First-principles data

DFT-r2SCAN gives monoclinic Ga₄Ge₆Os₈Sn₃ (C2/c) a calculated bandgap energy of 0.6 eV. r2SCAN with spin–orbit coupling predicts that SbBr3 (Pnma) has a r2SCAN gap with SOC of 3.16 eV. DFT-HSE06 predicts that rhombohedral GaNTi₂ (R-3m) has a θD from elastic constants of 620.0 K. DFT-r2SCAN predicts that tetragonal B₄CsH₁₆Y (I4₁/a) (remark: has imaginary modes) has a high-frequency relative permittivity of 2.37, a refractive index of 1.54, a birefringence magnitude of 0.007, a reflectance in the transparent region below the gap of 0.045, a high-frequency polarizability α∞ of 20.1 Å³ per formula unit and a frequency of the highest polar LO mode of 2579 cm-1. DFT-HSE06 gives In on Ga's site next to N on O's site in β-Ga2O3 (C2/m) (remark: In_Ga–N_O(+5) can rearrange into a lower defect; the host may rearrange around In_Ga–N_O(+5); In_Ga–N_O(+5) may not be converged; shallow levels aren't counted) a highest charge state in which the defect is stable of 5 e. DFT-HSE06 predicts that tetragonal CaCoGe₂Rh (I-4m2) has a calculated bandgap energy of 0.0 eV. r2SCAN+rVV10 with HSE06 band edges predicts that a rhombohedral Pt₂Te₃(0001) contact to cubic magnesium oxide (100) (remark: this method failed a lab check: a barrier's change between two metals on one substrate) has an electron Schottky barrier of 4.61 eV and a hole Schottky barrier of 2.08 eV. MACE-MPA-0 (machine-learned potential) predicts that orthorhombic Ba₂CuZn (Amm2) has a bulk modulus B0 of 16 GPa.